| Formula | Space group | Method | Total spin moment per formula unit [μB] |
|---|---|---|---|
| tetragonal Nb₄CoP | No. 124 | DFT (r2SCAN) | 0.00 |
| TaNbSi2N6 | Pmc21 | DFT (r2SCAN) | 0.00 |
| Zn3ScGaO6 | R3m | hybrid DFT (HSE06) | 0.00 |
| rhombohedral KPtCd₄As₂ | No. 166 | DFT (r2SCAN) | 0.00 |